Simulation summary

At the WC level, Heusler SnNi₂Mg shows a unit cell volume of 226.8 Å³ and a number of formula units Z of 4.

At the PET-OMat-S (machine-learned potential) level, InAlCa [I4/mmm, #139] shows a unit-cell volume (12 atoms) of 309.5 Å³.

According to DFT (PBEsol), CuAu-ordered InGaSb₂ [P4̄m2, #115] has a unit cell volume of 129.3 Å³, a number of formula units Z of 1 and a volume per atom of 32.33 Å³.

According to hybrid DFT (HSE06), Cs2TlBiF6 [Fm-3m] has a unit-cell volume (Z = 4) of 970.0 Å³.

According to r2SCAN+rVV10, Ga₉Ba₁₁C₆₀ [Amm2, #38] has a conventional cell volume (160 atoms) of 2421 Å³.

According to MACE-MPA-0 (machine-learned potential), Fe₇Mn [I4/mmm, #139] has a unit cell volume of 186.6 Å³ and a number of atoms in the cell of 16.

According to PET-MAD-S 1.6 (machine-learned potential), SnGaKS₄ [I4̄, #82] has a cell volume V (14 atoms) of 396.5 Å³.

At the PW91 level, CuBa₂S₃ [P6̄, #174] shows a unit-cell volume of 211.6 Å³ and a number of atoms in the cell of 6.

According to DFT-LDA, ZnLi₂SiS₄ [C2, #5] has a conventional cell volume of 297.6 Å³ and a number of formula units Z of 2.

According to hybrid DFT (HSE06), ZnPd₃In₂ [P4/mmm, #123] has a unit cell volume of 98.45 Å³ and a number of formula units Z of 1.

According to PBEsol+D3, Rb2Mg2SbBi [P4mm] has a conventional cell volume (Z = 1) of 199.9 Å³.

According to r2SCAN+rVV10, AgSbSe [Pnma] has a unit-cell volume (12 atoms) of 346.6 Å³ and a volume per atom of 28.88 Å³.

According to r2SCAN+rVV10, Ir₂YGe₂ [P4/nmm, #129] has a conventional cell volume of 175.7 Å³ and a number of formula units Z of 2.

According to PET-OMat-S (machine-learned potential), PbBa [P2₁/m, #11] has a cell volume (4 atoms) of 172.0 Å³.

According to r2SCAN+rVV10, SnSrTl₂Cl₆ [R3, #146] has a cell volume V (hexagonal axes) of 941.1 Å³, a number of atoms in the cell of 30 and a volume per atom of 31.37 Å³.

According to hybrid DFT (HSE06), Ag₂GeS₂Te [Imm2, #44] has a cell volume (12 atoms) of 306.7 Å³ and a volume per atom of 25.56 Å³.

According to DFT (r2SCAN), Sn₂NaAs₂ [R3̄m, #166] has a unit-cell volume (hexagonal axes, Z = 3) of 388.1 Å³ and a volume per atom of 25.87 Å³.

According to SevenNet-l3i5 (machine-learned potential), ZnMgO₂ [Pmn2₁, #31] has a unit cell volume (8 atoms) of 103.1 Å³ and a volume per atom of 12.88 Å³.

According to DFT (r2SCAN), Al2W2O9 [I4/m] has a cell volume V (26 atoms) of 529.4 Å³ and a volume per atom of 20.36 Å³.

According to PBE+U, Bi₄Cr₃SrO₁₂ [Im3̄, #204] has a conventional cell volume of 575.6 Å³, a number of formula units Z of 2 and a volume per atom of 14.39 Å³.

At the DFT (PBE) level, rock-salt HfC [Fm3̄m, #225] shows a conventional cell volume (Z = 4) of 100.4 Å³.

At the DFT (r2SCAN) level, Na5AuSb2 [P63/mmc] shows a unit cell volume (Z = 2) of 465.8 Å³.

At the DFT (r2SCAN) level, MgCa₃Ge₆ [Pm, #6] shows a volume of the conventional unit cell of 265.2 Å³ and a number of atoms in the cell of 10.

At the DFT (r2SCAN) level, Zn₃PtRh₂ [P4/mmm, #123] shows a unit cell volume of 81.18 Å³ and a number of atoms in the cell of 6.